DFT results

Nb5VN10 in Cm by r2SCAN => calculated smallest direct band-gap energy Eg,dir 1.15 eV